Crystal	Space group	Theory	Reflection dip wavelength λ_dip [nm]	R at the reflectance dip [%]
Ba2PdZn6Ga	R-3m, #166	r2SCAN meta-GGA	580	54